At the r2SCAN+U level, NiMnV4O12 (C2) shows a volume of the unit cell of 487.8 Å³ and a number of atoms in the cell of 36.
According to DFT-r2SCAN, Ba1 Ir2 Ni1 (R3m) has a unit cell volume (hexagonal axes) of 271.4 Å³ and a number of atoms in the cell of 12.
At the DFT (LDA) level, Pb1 S3 Sn2 (Immm) shows a cell volume V (Z = 2) of 282.4 Å³.
According to DFT-PBEsol, TiTa7 (P4/mmm) has a cell volume of 139.8 Å³ and a number of atoms in the cell of 8.
At the RPBE+D3 level, Al1 In1 Sb2 (P-4m2) shows a unit cell volume of 130.6 Å³ and a number of atoms in the cell of 4.
According to r2SCAN+SOC, Br3 Ca1 Cl3 Sb1 Tl1 (P1) has a cell volume of 311.8 Å³ and a number of atoms in the cell of 9.
At the DFT-HSE06 level, Ag4 Cd1 Hg1 S4 Se4 Sn2 (P1) shows a unit-cell volume of 423.5 Å³ and a number of formula units Z of 1.
At the DFT-HSE06 level, Al3 In1 P4 (P-43m) shows a volume of the unit cell (8 atoms) of 173.5 Å³.
According to PET-OMAD-S (machine-learned potential), Cd1 Pb1 Te2 (R-3m) has a cell volume (hexagonal axes) of 359.3 Å³ and a number of formula units Z of 3.
At the DFT-r2SCAN level, BaMgB2O5 (C2) shows a volume of the unit cell (18 atoms) of 236.2 Å³.
At the PET-OMAD-S+D3(BJ) (machine-learned potential) level, Au3 Cs1 P2 Rb2 (R-3m) shows a unit cell volume (hexagonal axes, Z = 3) of 632.5 Å³ and a volume per atom of 26.35 Å³.
According to r2SCAN+SOC, CaPdPtGe2 (I-4m2) has a volume of the unit cell of 188.0 Å³ and a number of formula units Z of 2.